Crystal & Symmetry & Functional & Remark & Result \\
\hline
TlMnO2 & C2/m & r2SCAN+U+rVV10 & - & unit-cell volume (8 atoms) 108.6 Å³ \\
HfZr2TiO8 & I-4 & LDA & - & unit-cell volume 253.8 Å³; number of formula units Z 2; volume per atom 10.57 Å³ \\
K2NiF4-type Rb2ZnF4 & - & vdW-DF2 & - & unit-cell volume 253.0 Å³; number of atoms in the cell 14; volume per atom 18.07 Å³ \\
Cs4Cu3Ag & Pmm2 & MACE-MPA-0 (machine-learned potential) & - & unit-cell volume (Z = 1) 338.5 Å³ \\
Ni3PdSb3 & P6_3/mmc & r2SCAN+rVV10 & - & unit-cell volume 233.8 Å³; number of atoms in the cell 14 \\
Co3NiGeSi3 & Amm2 & MACE-MPA-0 (machine-learned potential) & - & unit-cell volume (Z = 2) 187.4 Å³ \\
Mg5OSe4 & Immm & PBEsol & - & unit-cell volume (Z = 2) 359.8 Å³ \\
ordered PbGe0.25Sn0.75 & Amm2 & r2SCAN & - & unit-cell volume (16 atoms) 590.2 Å³ \\
LiBeP & F-43m & r2SCAN+rVV10 & - & unit-cell volume (12 atoms) 153.8 Å³ \\
Dy3Mg2MoS8 & P-43m & r2SCAN & - & unit-cell volume (Z = 4) 1286 Å³ \\
CuMg3O4 & I4/mcm & r2SCAN & - & unit-cell volume (Z = 4) 298.6 Å³ \\
La2Cr2O7 & Cc & PBE+U & - & unit-cell volume (Z = 4) 561.9 Å³ \\
Ca2MgS3 & P-3m1 & vdW-DF3-opt2 & - & unit-cell volume (Z = 1) 125.2 Å³ \\
In3Ga3P4Sb2 & P3m1 & GAM & - & unit-cell volume (Z = 1) 325.2 Å³ \\
Ta13Cr3 & Amm2 & r2SCAN & - & unit-cell volume 550.1 Å³; number of atoms in the cell 32; volume per atom 17.19 Å³ \\
Na2Mg2AsBi & P4mm & PBEsol & - & unit-cell volume 153.5 Å³; number of atoms in the cell 6 \\
Mn6FeCo5 & Immm & r2SCAN & doubtful: the cell isn't fully relaxed & unit-cell volume (24 atoms) 279.5 Å³ \\
AlZr2Se6 & P1 & r2SCAN+rVV10 & - & unit-cell volume 471.2 Å³; number of atoms in the cell 18; volume per atom 26.18 Å³ \\
chalcopyrite AgAlTe2 & - & PBEsol & - & unit-cell volume 478.5 Å³; number of formula units Z 4 \\
Os3RuSe8 & R-3 & r2SCAN & - & unit-cell volume (hexagonal axes, Z = 3) 641.0 Å³ \\
NiPt5Fe2 & I4/mmm & r2SCAN+rVV10 & - & unit-cell volume (16 atoms) 224.4 Å³ \\
Pd6Zn2B & Fm-3m & r2SCAN & - & unit-cell volume 505.4 Å³; number of atoms in the cell 36 \\
Na2Zn3GeAs4 & C222 & PBE & - & unit-cell volume 455.3 Å³; number of formula units Z 2 \\
Ga4AlAs5 & Imm2 & r2SCAN & - & unit-cell volume 455.6 Å³; number of formula units Z 2 \\
marcasite-type RuAs2 & Pnnm & PBEsol & - & unit-cell volume (6 atoms) 99.43 Å³ \\
Zn5Se4S & I-4 & r2SCAN & - & unit-cell volume 441.0 Å³; number of formula units Z 2; volume per atom 22.05 Å³ \\
Fe2Co2Ge & R-3m & r2SCAN & - & unit-cell volume (hexagonal axes) 174.3 Å³; number of formula units Z 3; volume per atom 11.62 Å³ \\
In2GaAsSb2 & P-4m2 & PET-OMat-S (machine-learned potential) & - & unit-cell volume (Z = 2) 384.2 Å³ \\
Er2CuSe & Cmcm & r2SCAN & - & unit-cell volume 351.7 Å³; number of formula units Z 4; volume per atom 21.98 Å³ \\
MgHfGa6 & P4/mmm & r2SCAN & - & unit-cell volume 136.2 Å³; number of atoms in the cell 8; volume per atom 17.02 Å³ \\
W5N6 & P6_3/mcm & r2SCAN & - & unit-cell volume 232.1 Å³; number of atoms in the cell 22; volume per atom 10.55 Å³ \\
InNbS2 & P-6m2 & PBEsol & - & unit-cell volume (4 atoms) 76.72 Å³; volume per atom 19.18 Å³ \\